r2SCAN predicts that monoclinic PdSi6 (palladium silicide) in P2_1/m, monoclinic has a unit cell volume of 1058 Å³, a number of formula units Z of 8 and a volume per atom of 18.89 Å³.
rSCAN gives CsCl-type OsTi a unit cell volume of 29.19 Å³, a number of atoms in the cell of 2 and a volume per atom of 14.60 Å³.